{"formula": "In2Al2NAs3", "sg": "Amm2", "xc": "PET-MAD-S 1.6 (machine-learned potential)", "cell volume V (16 atoms) [Å³]": 349.0, "volume per atom [Å³]": 21.81}
{"formula": "tetragonal Ga4 N5 Sc1", "sg": "I4/m", "xc": "DFT-PBEsol", "cell volume V [Å³]": 196.2, "number of formula units Z": 2, "volume per atom [Å³]": 9.812}
{"formula": "trigonal Co2 Ni9 Pt1", "sg": "P-3m1", "xc": "EAM (force field)", "cell volume V (Z = 1) [Å³]": 132.8}
{"formula": "Nb6Ni7", "sg": "R-3m", "xc": "SevenNet-0 (machine-learned potential)", "cell volume V (hexagonal axes) [Å³]": 544.9, "number of formula units Z": 3, "volume per atom [Å³]": 13.97}
{"formula": "NaMgAl(CN2)F4", "sg": "Pnma", "xc": "DFT-r2SCAN", "cell volume V [Å³]": 461.6, "number of atoms in the cell": 40}
{"formula": "ScZr4Tl", "sg": "Cmmm", "xc": "N12", "cell volume V [Å³]": 269.8, "number of atoms in the cell": 12, "volume per atom [Å³]": 22.48}
{"formula": "tetragonal Hf2 N4 Ta1 Ti1", "sg": "I-4m2", "xc": "PET-MAD-S 1.6 (machine-learned potential)", "cell volume V [Å³]": 174.3, "number of formula units Z": 2}
{"formula": "monoclinic Ga1 In1 S3", "sg": "Cc", "xc": "WC", "cell volume V [Å³]": 469.6, "number of atoms in the cell": 20}
{"formula": "orthorhombic Al1 B1 Co1", "sg": "Cmcm", "xc": "DFT-r2SCAN", "cell volume V (12 atoms) [Å³]": 120.6}
{"formula": "orthorhombic CaCl2", "sg": "Pnnm", "xc": "B3LYP", "cell volume V (6 atoms) [Å³]": 178.0}
{"formula": "Bi2Sb2As3Br3", "sg": "Cm", "xc": "PBE+D3(BJ)", "cell volume V (20 atoms) [Å³]": 564.8}
{"formula": "Cd5PbSe6", "sg": "P-3m1", "xc": "PET-OMAD-S (machine-learned potential)", "cell volume V [Å³]": 279.2, "number of atoms in the cell": 12}
{"formula": "orthorhombic La1 Si2 Sr1", "sg": "Cmcm", "xc": "DFT-HSE06", "cell volume V [Å³]": 431.1, "number of formula units Z": 4, "volume per atom [Å³]": 26.94}
{"formula": "monoclinic Ca3 Hf2 N6 U1", "sg": "C2/m", "xc": "DFT-r2SCAN", "cell volume V [Å³]": 325.4, "number of atoms in the cell": 24}
{"formula": "orthorhombic Ag1 Br1 Cl4", "sg": "C2221", "xc": "DFT-PBE", "cell volume V [Å³]": 948.0, "number of atoms in the cell": 24, "volume per atom [Å³]": 39.50}
{"formula": "tetragonal H1 I2 K1", "sg": "I4/mcm", "xc": "DFT-r2SCAN", "cell volume V [Å³]": 559.6, "number of formula units Z": 4, "volume per atom [Å³]": 34.98}